DFT results

[DFT (PBE)] rhombohedral Ti4CN3 (R-3m, No. 166): cell volume (hexagonal axes, Z = 3) = 233.4 Å³, volume per atom = 9.724 Å³
[r2SCAN+rVV10] CrO3 (C2/c): cell volume = 454.7 Å³, number of atoms in the cell = 32, volume per atom = 14.21 Å³
[DFT-LDA] GaVO4 (I-4): cell volume (12 atoms) = 237.5 Å³
[PBEsol+D3] rhombohedral LiLaTe2 (R-3m, No. 166): cell volume (hexagonal axes, Z = 3) = 355.2 Å³
[rVV10] triclinic C26H18Se2 (P-1, No. 2) (remark: doubtful: the cell isn't fully relaxed): cell volume (92 atoms) = 958.9 Å³
[DFT (PBEsol)] tetragonal Pt5Ni4Co (P4/mmm, No. 123): cell volume = 128.4 Å³, number of atoms in the cell = 10
[r2SCAN meta-GGA] orthorhombic SiO2 (C222, No. 21): cell volume = 1675 Å³, number of atoms in the cell = 96
[r2SCAN meta-GGA] tetragonal NiCo2GeSi2 (P4mm, No. 99): cell volume = 67.66 Å³, number of formula units Z = 1
[r2SCAN meta-GGA] Ba2YZn6 (P6/mmm): cell volume (9 atoms) = 223.6 Å³, volume per atom = 24.84 Å³
[DFT (PBEsol)] triclinic ZnLuGaSeTe3 (P1, No. 1): cell volume (Z = 1) = 217.6 Å³
[PET-MAD-S 1.6 (machine-learned potential)] tetragonal Pb4SnS3Te2 (I4mm, No. 107): cell volume (20 atoms) = 599.0 Å³, volume per atom = 29.95 Å³
[HSE06 hybrid DFT] orthorhombic Nb2Au (Fmmm, No. 69): cell volume (12 atoms) = 209.3 Å³
[r2SCAN meta-GGA] monoclinic Zn2InNbN4 (Pc, No. 7): cell volume (16 atoms) = 212.0 Å³
[r2SCAN meta-GGA] tetragonal BaSnF4 (P4/mmm, No. 123): cell volume (Z = 1) = 108.4 Å³
[DFT (PBE)] monoclinic W4C3Si5 (Cm, No. 8): cell volume = 297.0 Å³, number of formula units Z = 2
[r2SCAN meta-GGA] cubic Li3As (Fm-3m, No. 225) (remark: doubtful): cell volume (16 atoms) = 224.5 Å³, volume per atom = 14.03 Å³